compound, space group, case, theory, V/N [Å³ per atom]
Cd₃HgSb₄As₄, "R3m, no. 160", +1.5% biaxial strain in the (0001) plane, r2SCAN+D3(BJ)+SOC, 25.2
La₅Ga, "Cmmm, no. 65", -, r2SCAN+D3(BJ)-ATM, 31.4
Na5GaPb2, P21/m, -, r²SCAN, 31.1
ZrAgSn, F-43m, -, rev-vdW-DF2, 22.7